Calculated properties

r2SCAN meta-GGA gives CaSbF₅ (No. 14) a rms displacement at 298 K (F, a) of 0.150 Å, a rms displacement at 298 K (F, b) of 0.144 Å and a rms displacement at 298 K (F, c) of 0.130 Å.

r2SCAN meta-GGA gives LaMnOSe2 (C2/m) a rms displacement at 298 K (La, a) of 0.084 Å, a rms displacement at 298 K (La, b) of 0.074 Å, a rms displacement at 298 K (La, c) of 0.085 Å, a rms displacement at 298 K (Mn, a) of 0.080 Å, a rms displacement at 298 K (Mn, b) of 0.093 Å and a rms displacement at 298 K (Mn, c) of 0.090 Å.

r²SCAN+U predicts that NiCr2TiO6 (R3) has a rms displacement at 298 K (Ni, c) of 0.065 Å, a rms displacement at 298 K (Ni, perpendicular to c) of 0.060 Å, a rms displacement at 298 K (Cr, c) of 0.055 Å, a rms displacement at 298 K (Cr, perpendicular to c) of 0.054 Å, a rms displacement at 298 K (Ti, c) of 0.058 Å and a rms displacement at 298 K (Ti, perpendicular to c) of 0.057 Å.

r²SCAN+U gives SrZnNi(PO4)2 (P-1) a rms displacement at 298 K (Sr, a) of 0.101 Å, a rms displacement at 298 K (Sr, b) of 0.088 Å, a rms displacement at 298 K (Sr, c) of 0.083 Å, a rms displacement at 298 K (Zn, a) of 0.077 Å, a rms displacement at 298 K (Zn, b) of 0.106 Å and a rms displacement at 298 K (Zn, c) of 0.100 Å.

r2SCAN meta-GGA gives TiCu₂P (No. 141) a rms displacement at 298 K (Ti, c) of 0.062 Å, a rms displacement at 298 K (Ti, perpendicular to c) of 0.069 Å, a rms displacement at 298 K (Cu, c) of 0.079 Å, a rms displacement at 298 K (Cu, perpendicular to c) of 0.076 Å, a rms displacement at 298 K (P, c) of 0.068 Å and a rms displacement at 298 K (P, perpendicular to c) of 0.064 Å.

r2SCAN meta-GGA gives LaNi₂B₂C (No. 139) a rms displacement at 298 K (La, c) of 0.079 Å, a rms displacement at 298 K (La, perpendicular to c) of 0.063 Å, a rms displacement at 298 K (Ni, c) of 0.069 Å, a rms displacement at 298 K (Ni, perpendicular to c) of 0.075 Å, a rms displacement at 298 K (B, c) of 0.080 Å and a rms displacement at 298 K (B, perpendicular to c) of 0.079 Å.

r2SCAN meta-GGA gives double perovskite Sr₂InTaO₆ a rms displacement at 298 K (Sr, a) of 0.084 Å, a rms displacement at 298 K (Sr, b) of 0.088 Å, a rms displacement at 298 K (Sr, c) of 0.085 Å, a rms displacement at 298 K (In, a) of 0.059 Å, a rms displacement at 298 K (In, b) of 0.058 Å and a rms displacement at 298 K (In, c) of 0.060 Å.

r2SCAN meta-GGA predicts that Zr₂SnC MAX phase has a rms displacement at 298 K (Zr, c) of 0.057 Å, a rms displacement at 298 K (Zr, perpendicular to c) of 0.059 Å, a rms displacement at 298 K (Sn, c) of 0.060 Å, a rms displacement at 298 K (Sn, perpendicular to c) of 0.095 Å, a rms displacement at 298 K (C, c) of 0.071 Å and a rms displacement at 298 K (C, perpendicular to c) of 0.065 Å.

r2SCAN meta-GGA predicts that Mn₄Al₃ (No. 12) has a rms displacement at 298 K (Mn, a) of 0.076 Å, a rms displacement at 298 K (Mn, b) of 0.082 Å, a rms displacement at 298 K (Mn, c) of 0.084 Å, a rms displacement at 298 K (Al, a) of 0.078 Å, a rms displacement at 298 K (Al, b) of 0.085 Å and a rms displacement at 298 K (Al, c) of 0.084 Å.

r²SCAN+rVV10 predicts that CaSn₂Te₃ (No. 71) has a rms displacement at 298 K (Ca, a) of 0.113 Å, a rms displacement at 298 K (Ca, b) of 0.114 Å, a rms displacement at 298 K (Ca, c) of 0.115 Å, a rms displacement at 298 K (Sn, a) of 0.136 Å, a rms displacement at 298 K (Sn, b) of 0.140 Å and a rms displacement at 298 K (Sn, c) of 0.135 Å.

r²SCAN+rVV10 predicts that BaAl₂SnS₆ (No. 15) has a rms displacement at 298 K (Ba, a) of 0.132 Å, a rms displacement at 298 K (Ba, b) of 0.097 Å, a rms displacement at 298 K (Ba, c) of 0.101 Å, a rms displacement at 298 K (Al, a) of 0.090 Å, a rms displacement at 298 K (Al, b) of 0.107 Å and a rms displacement at 298 K (Al, c) of 0.096 Å.

r2SCAN meta-GGA predicts that Cu₇Ag (No. 123) has a rms displacement at 298 K (Cu, c) of 0.086 Å, a rms displacement at 298 K (Cu, perpendicular to c) of 0.085 Å, a rms displacement at 298 K (Ag, c) of 0.080 Å and a rms displacement at 298 K (Ag, perpendicular to c) of 0.079 Å.

r²SCAN+U+rVV10 predicts that KMgTiCl₆ (No. 15) has a rms displacement at 298 K (Ti, a) of 0.136 Å, a rms displacement at 298 K (Ti, b) of 0.124 Å, a rms displacement at 298 K (Ti, c) of 0.185 Å, a rms displacement at 298 K (Cl, a) of 0.172 Å, a rms displacement at 298 K (Cl, b) of 0.171 Å and a rms displacement at 298 K (Cl, c) of 0.215 Å.

r2SCAN meta-GGA gives K2NiF4-type Ba₂SnO₄ a rms displacement at 298 K (Ba, c) of 0.072 Å, a rms displacement at 298 K (Ba, perpendicular to c) of 0.084 Å, a rms displacement at 298 K (Sn, c) of 0.062 Å, a rms displacement at 298 K (Sn, perpendicular to c) of 0.056 Å, a rms displacement at 298 K (O, c) of 0.093 Å and a rms displacement at 298 K (O, perpendicular to c) of 0.097 Å.

r²SCAN+U predicts that Ca₆Ni₅O₁₅ (No. 4) has a rms displacement at 298 K (O, a) of 0.086 Å, a rms displacement at 298 K (O, b) of 0.086 Å and a rms displacement at 298 K (O, c) of 0.084 Å.

r²SCAN+U gives Mn2CrV3(PO4)6 (P1) a rms displacement at 298 K (O, a) of 0.093 Å, a rms displacement at 298 K (O, b) of 0.093 Å and a rms displacement at 298 K (O, c) of 0.093 Å.